Ta$_{4}$C$_{2}$SeS$_{3}$ (Pm) by HSE06+D3(BJ) → volume of the conventional unit cell 153.0 Å³, number of atoms in the cell 10